Nb-V-Mn compound NbVMn in Imma, No. 74 by DFT-r2SCAN → E_above_hull 48 meV/atom, cohesive energy Ec 4.88 eV/atom, N(EF) 0.60 per eV per atom, bare linear specific-heat coefficient γb 4.23 mJ/(mol K²), density 7.59 g/cm3
calcium rhodium germanide (CaRhGe) in P2₁/c, No. 14 by DFT-r2SCAN → E_above_hull 36 meV/atom, cohesive energy Ec 4.60 eV/atom, N(EF) 0.32 per eV per atom, bare linear specific-heat coefficient γb 2.28 mJ/(mol K²), density 5.99 g/cm3
Cs2KZnF6 in Fm-3m by DFT-r2SCAN → E_above_hull 0.0 meV/atom, cohesive energy Ec 3.55 eV/atom, N(EF) 0.82 per eV per atom, bare linear specific-heat coefficient γb 19.3 mJ/(mol K²), density 4.41 g/cm3
PrMnSi in P4/nmm by DFT-r2SCAN → E_above_hull 0.0 meV/atom, N(EF) 0.54 per eV per atom, bare linear specific-heat coefficient γb 3.84 mJ/(mol K²), density 5.78 g/cm3, total magnetic moment μ_tot excluding 4f electrons 0.66 μB per formula unit